Compound	Space group	Method	Result
K6PuO6	No. 148	r²SCAN+U	E above hull 0.0 meV per atom; density 3.92 g/cm³
Sr2Cu	C2/m	r2SCAN	E above hull 53 meV per atom; cohesive energy 2.49 eV atom⁻¹; density 3.51 g/cm³
Rb3NaAg2Bi2	No. 6	r²SCAN+rVV10	E above hull 31 meV per atom; cohesive energy 2.23 eV atom⁻¹; density 5.30 g/cm³; formation energy with SOC -0.339 eV atom⁻¹
Li2Se2O7	No. 62	r2SCAN	E above hull 17 meV per atom; cohesive energy 3.73 eV atom⁻¹; density 3.19 g/cm³
TlCuThSe3	Cmcm	r²SCAN+rVV10	E above hull 0.0 meV per atom; cohesive energy 4.71 eV atom⁻¹; density 7.57 g/cm³; formation energy with SOC -1.192 eV atom⁻¹
Rb2KMnO4	No. 44	r²SCAN+U	E above hull 59 meV per atom; density 3.38 g/cm³
dilithium 4,4'-biphenyldicarboxylate (C14H8Li2O4)	-	r²SCAN+rVV10	E above hull 144 meV per atom; cohesive energy 5.52 eV atom⁻¹; density 1.62 g/cm³
RbCaCeBr6	No. 163	r²SCAN+U	E above hull 16 meV per atom; density 3.39 g/cm³